First-principles data

When the 155Gd Mössbauer spectrum of LaGd3S6 (P21/m) is calculated with r2SCAN meta-GGA, the mean isomer shift against a source in SmPd3 is 0.51 mm/s.